First-principles data

Ti5P2Te4 in R-3m, #166 was studied in r²SCAN+rVV10, where its unscreened Drude ħω_p equals 1.83 eV, its lowest bare plasma energy over all polarisations equals 1.04 eV, its lowest bulk plasmon energy equals 18.71 eV, its solar absorptivity of the opaque material equals 47 %, its daylight transmission at 10 nm thickness equals 28 % and its width of the energy range where the principal components of Re ε differ in sign equals 0.00 eV.
Within r²SCAN+rVV10 with HSE06 band edges, Pm-3m TmAu(110) on P-3m1 BaMg2Sb2(10-11) (remark: this method failed a lab check: a barrier's change between two metals on one substrate; 4f levels left out) is found to have an n-type SBH of 0.224 eV and a p-type SBH of 0.942 eV.
Within DFT (r2SCAN), pyrochlore Cd2Nb2O7 is found to have a bulk modulus −V(∂P/∂V) of 166 GPa.
Within hybrid DFT (HSE06), CsN3S2O4 in P2_1/c, #14 is found to have a computed lowest direct bandgap of 4.03 eV and a computed band gap with SOC of 3.97 eV.